| compound | symmetry | theory | volume of the conventional unit cell (Z = 3) [Å³] | volume per atom [Å³] |
|---|---|---|---|---|
| PrPtSn | P6̄2m, no. 189 | r2SCAN | 210.3 | 23.37 |